rhombohedral Sn3Zn4Ag4O12 (R3m, #160) by DFT-HSE06 => unit cell volume (hexagonal axes) 983.9 Å³, number of formula units Z 3
monoclinic ZrBiYPbO6 (Pc, #7) by r2SCAN+rVV10 => unit cell volume 298.8 Å³, number of formula units Z 2, volume per atom 14.94 Å³